DFT results

At the LDA level, the (0001) surface plane of intermetallic MoRu2 (#194) (film 6.5 angstroms in thickness) shows a WF of 5.06 eV.
At the HSE12s level, the (110) surface plane of intermetallic Ag2CuIn4 (#12) (film 4.1 angstroms in thickness) shows a WF of 4.03 eV.
At the mBEEF level, the (110) surface plane of intermetallic Hf2MoRu (#123) (film 11.4 angstroms in thickness) shows a WF of 4.26 eV.
According to r2SCAN, the (11-23) surface of NbMo4 (R-3m) has a WF of 3.88 eV.
At the r2SCAN level, the (211) surface plane of lanthanum palladium oxide La2Pd2O7 (#227) shows a WF of 4.96 eV.
At the SOGGA level, the (010) surface plane of intermetallic YPt2In (#11) (film 10.9 angstroms in thickness) shows a WF of 4.15 eV.
At the r2SCAN level, the (110) surface plane of intermetallic MgRu2Ga2 (#127) (top layer Ru, then Ga) shows a WF of 3.99 eV.
According to r2SCAN, the (20-1) surface of Fe5C2 (C2/c) has a WF of 4.43 eV.
At the r2SCAN level, the (103) surface plane of terbium cobalt boride TbCo2B2 (#139) (top layer Co, then TbB2) shows a WF of 3.92 eV.
At the r2SCAN level, the (001) surface of Mn2Fe (C2/c) (ending in Mn2Fe over Mn2Fe) shows a WF of 4.64 eV.
According to r2SCAN, the (011) surface plane of GePt2Si (#11) has a WF of 4.84 eV.
According to r2SCAN, the (001) surface plane of intermetallic MgFeIr4Ga2 (#123) (top layer a half-occupied layer of MgGa, then 2 Ir) has a WF of 3.77 eV.
According to r2SCAN+rVV10, the (010) surface plane of strontium lanthanum telluride SrLa3Te4 (#65) (top layer SrLaTe2, then La2Te2) has a WF of 2.51 eV.
At the HSE06 level, the (110) surface plane of intermetallic Nb5Ru3 (#123) (film 4.5 angstroms in thickness) shows a WF of 4.28 eV.
According to r2SCAN, the (021) surface plane of intermetallic Ni3Pt (#47) has a WF of 4.89 eV.
According to r2SCAN, the (110) surface of PrCuGe2 (Cmcm) has a WF of 3.04 eV.
At the PBEsol level, the (100) surface plane of intermetallic IrCoNi2Al4 (#107) (film 4.0 angstroms in thickness) shows a WF of 4.89 eV.
According to r2SCAN+SOC, the (100) surface plane of intermetallic InSnBi (#107) (film 5.4 angstroms in thickness) (remark: doubtful) has a WF of 3.92 eV.
According to r2SCAN, the (001) surface plane of barium aluminum silicide Ba3Al2Si2 (#71) has a WF of 1.65 eV.
At the LDA level, the (110) surface plane of intermetallic AuAg8 (#139) (film 6.1 angstroms in thickness) shows a WF of 4.70 eV.
At the AM05 level, the (100) surface plane of magnesium lanthanum indium silicide Mg2LaInSi (#107) (film 8.8 angstroms in thickness) shows a WF of 3.01 eV.
According to r2SCAN, the (0001) surface of anti-CdI2-type Ti2O (P-3m1) (ending in half a plane of O over Ti) has a WF of 4.47 eV.
According to r2SCAN, the (100) surface plane of titanium niobium antimonide TiNbSb (#107) (film 8.8 angstroms in thickness) has a WF of 3.73 eV.
According to r2SCAN, the (001) surface plane of intermetallic MgHfRhIn (#99) (top layer Mg, then Rh) has a WF of 3.06 eV.